Computed values

With r2SCAN+U shifted to the HSE06 gap, we obtain for monoclinic NaLiMoF6 in #15 a refractive index at long wavelengths of 1.53, an electronic permittivity of 2.33, a refractive index at 589 nm of 1.54, a birefringence at long wavelengths of 0.051, a birefringence at 589 nm of 0.059 and an onset of direct absorption at 1 per μm of 5.47 eV.
Calculations on tetragonal Ni3B in #82 with r2SCAN meta-GGA yield a resistivity times mean free path along worst axis of 18.1 ×10⁻¹⁶ Ω m².
With r2SCAN meta-GGA, we obtain for tetragonal Sr2Pd4AgGe3 in #115 a resistivity times mean free path along worst axis of 27.2 ×10⁻¹⁶ Ω m².
Calculations on LaLiCdAs2 in P3m1 with DFT (PBEsol) yield a mean electron effective mass of 0.43 electron masses.
Calculations on potassium chloride (100) (Fm-3m) with a barium indate (100) (Ima2) overlayer with r2SCAN+rVV10 with HSE06 band edges yield a valence offset (film less substrate) of 3.94 eV and a conduction offset (film less substrate) of -0.477 eV.
Calculations on a tetragonal LiTiPd6(101) slab in #123 with r2SCAN meta-GGA yield a surface energy of 1.7 J/m².
With r2SCAN meta-GGA, we obtain for KPrO2 in R-3m (at 300 K) a median speed (heat carriers along the worst direction) of 2.1 km/s and a median lifetime (heat carriers along the worst direction) of 13 ps.
Calculations on the (110) surface of NbPtB in Cmcm (ending in Nb over Nb) with r2SCAN meta-GGA yield a work function of 4.2 eV.
With r2SCAN with HSE06 band edges, we obtain for the point defect Eu(Ag) in orthorhombic BaAgScS3 in #62 (under the most favorable growth conditions for the defect) (remark: further charges may be stable) a formation energy with Fermi level in mid gap of 2.96 eV.
Calculations on tetragonal Th2SbN2 in #139 with r2SCAN meta-GGA yield a states at Fermi level with spin-orbit coupling of 0.19 per eV per atom.
Calculations on rhombohedral YAuSTe in #166 with r2SCAN+D3(BJ) (remark: doubtful: two programs disagree under rev-vdW-DF2) yield a lattice constant c of 36.35 Å.
Calculations on tetragonal BaAl2S4 in #97 with SG4 (remark: without LO-TO splitting) yield a highest zone-center phonon frequency of 506 cm⁻¹.
With r2SCAN meta-GGA, we obtain for tetragonal YPtCuSn2 in #119 a states at the Fermi level per eV per atom of its element (Y 4d) of 0.62, a states at the Fermi level per eV per atom of its element (Pt 5d) of 0.23, a states at the Fermi level per eV per atom of its element (Cu 3d) of 0.11, a states at the Fermi level per eV per atom of its element (Sn 5s) of 0.045 and a states at the Fermi level per eV per atom of its element (Sn 5p) of 0.27.
With r2SCAN + spin-orbit coupling, we obtain for orthorhombic BaIn4Te7 in #31 a valence spin splitting of 0.00 meV, a valence spin splitting coefficient α of 0.10 eV Å, a conduction spin splitting of 23 meV and a conduction spin splitting coefficient α of 0.28 eV Å.
With r2SCAN+rVV10, we obtain for rhombohedral ordered CdTe0.75Se0.25 in #160 a vibrational free energy (50 K) of 17 meV/atom, a vibrational free energy (100 K) of 9 meV/atom, a vibrational free energy (200 K) of -23 meV/atom, a vibrational free energy (298 K) of -66 meV/atom, a vibrational free energy (600 K) of -244 meV/atom and a vibrational free energy (1000 K) of -539 meV/atom.
With r2SCAN meta-GGA, we obtain for orthorhombic ZrTa3Co2 in #42 an elastic constant (C11) of 325 GPa, an elastic constant (C12) of 126 GPa, an elastic constant (C13) of 140 GPa, an elastic constant (C22) of 287 GPa, an elastic constant (C23) of 205 GPa and an elastic constant (C33) of 288 GPa.
With r2SCAN meta-GGA, we obtain for monoclinic BaMoO4 in #12 a mean Bader basin volume (Ba) of 25.1 Å³, a mean Bader basin volume (Mo) of 11.6 Å³ and a mean Bader basin volume (O) of 18.8 Å³.
Calculations on trigonal KSbTeO6 in #163 with r2SCAN meta-GGA yield a net magnetic moment of 0.0 μB per atom.
With r2SCAN meta-GGA, we obtain for tetragonal B4CO4 in #82 a mean electron effective mass of 0.55 electron masses.
With DFT-LDA, we obtain for tetragonal Ti2Si in #140 a shear modulus of 109 GPa and a Young's modulus of 266 GPa.
With r2SCAN meta-GGA, we obtain for monoclinic Mg3Rh4B2 in #10 a unscreened plasma energy of free electrons of 3.94 eV, a least unscreened plasma energy over polarisations of 3.71 eV, a lowest plasmon of 15.29 eV, a plasmonic quality −ε1/ε2 at 633 nm of 0.02, a sunlight absorbed by an opaque piece of 43 % and a daylight through a 10 nm film of 27 %.
Calculations on rhombohedral Ru2Pt3 in #166 with r2SCAN meta-GGA yield a volume of 15 Å³ per atom.
With r2SCAN meta-GGA, we obtain for monoclinic MgGa2F6 in #15 a mean Bader charge (Mg) of 1.80 e, a mean Bader charge (Ga) of 1.52 e and a mean Bader charge (F) of -0.81 e.
With WC, we obtain for the neutral point defect Vac(I) (site 1 of 4) in monoclinic CdI3 in #5 (supercell size: 32 atoms) (remark: doubtful: a missing or small moment may come from starting with too little spin, or none) a net spin moment of the cell of 0.000 μB and a largest spin moment on one atom of 0.000 μB.
With r2SCAN meta-GGA, we obtain for Fe5Co3 in C2 a mean Bader charge (Fe) of 0.13 e and a mean Bader charge (Co) of -0.22 e.
With r2SCAN meta-GGA, we obtain for hexagonal Au2InGa2 in #194 a reflectance (450 nm) of 76 %, a reflectance (550 nm) of 73 %, a reflectance (633 nm) of 68 % and a reflectance (650 nm) of 67 %.
Calculations on the point defect As(S) in orthorhombic CsCuS4 in #19 (position 4a, x/a = 0.15, y/b = 0.36, z/c = 0.85) with r2SCAN+rVV10 with HSE06 band edges yield a transition level above valence band (+1/0) of 0.70 eV, a transition level below conduction band (+1/0) of 2.14 eV, a transition level above valence band (0/-1) of 1.48 eV and a transition level below conduction band (0/-1) of 1.36 eV.
With r2SCAN meta-GGA, we obtain for Sr2RhCu2 in Immm a bulk modulus of 55 GPa.
Calculations on Rb2SmPuTe4 in P2/m with r2SCAN+rVV10 yield a volume of 38 Å³ per atom.
With r2SCAN meta-GGA, we obtain for a monoclinic Zn8(NH2)3(OH)2F11(10-1) slab in #6 a surface energy of 0.3 J/m².
Calculations on triclinic C7H5N3S6 in #2 with TASK yield a hole mass (harmonic mean over directions) of 1.695 m_e.
With r2SCAN with HSE06 band edges, we obtain for the point defect Sm(Cd) in monoclinic Cu2CdSiSe2S2 in #5 (under the most favorable growth conditions for the defect) a formation energy with Fermi level at valence band top (charge +1) of 0.48 eV, a formation energy with Fermi level at valence band top (charge 0) of 2.32 eV and a formation energy with Fermi level at valence band top (charge -1) of 4.37 eV.